formula, functional, remark, result
interface of Al₀.₁₂₅Ga₀.₈₇₅N with In₀.₁₂₅Al₀.₃₁₂₅Ga₀.₅₆₂₅N on GaN(0001), HSE06+SOC, this method failed a lab check: barrier for holes, hole barrier from the first layer into the second -0.0844 eV
interface of Cd₀.₆₂₅Mg₀.₃₇₅Te with InSb on InSb(110), HSE06+SOC, -, hole barrier from the first layer into the second -0.987 eV; calculated first layer's gap 1.823 eV; calculated second layer's gap 0.077 eV
interface of In₀.₂₅Al₀.₇₅As₀.₃₇₅P₀.₆₂₅ with Al₀.₆₈₇₅Ga₀.₃₁₂₅As on GaAs(001), HSE06+SOC, -, hole barrier from the first layer into the second -0.273 eV; calculated first layer's gap 1.984 eV; calculated second layer's gap 1.954 eV
interface of β-Ga₂O₃ with β-Al₁.₂₅Ga₀.₇₅O₃ on β-Al₀.₅Ga₁.₅O₃(010), a dielectric-dependent hybrid+SOC, this method failed a lab check: barrier for holes, hole barrier from the first layer into the second 0.041 eV
interface of Y₀.₅Bi₀.₅InO₃ with LaScO₃ on LaScO₃(001), a dielectric-dependent hybrid+SOC, -, hole barrier from the first layer into the second 0.668 eV; calculated first layer's gap 4.182 eV; calculated second layer's gap 6.168 eV
interface of AlN with Al₀.₇₅Ga₀.₂₅N on AlN(0001), HSE06+SOC, this method failed a lab check: barrier for holes, hole barrier from the first layer into the second -0.127 eV
interface of β-AlGaO₃ with β-Al₀.₇₅In₀.₂₅GaO₃ on β-Ga₂O₃(2̄01), a dielectric-dependent hybrid+SOC, this method failed a lab check: barrier for holes, hole barrier from the first layer into the second -0.238 eV
interface of MgS with Si₀.₁₂₅Ge₀.₈₇₅ on GaAs(110), HSE06+SOC, -, hole barrier from the first layer into the second -3.23 eV; calculated first layer's gap 4.53 eV; calculated second layer's gap 0.764 eV
interface of SrHfO₃ with LaScO₃ on KNbO₃(001), a dielectric-dependent hybrid+SOC, -, hole barrier from the first layer into the second -0.540 eV; calculated first layer's gap 6.318 eV; calculated second layer's gap 6.197 eV
BiAl0.75Sc0.25O3/CaTiO3 on BiAl0.75Sc0.25O3(001), a dielectric-dependent hybrid+SOC, -, hole barrier from the first layer into the second 0.969 eV; calculated first layer's gap 3.084 eV; calculated second layer's gap 3.901 eV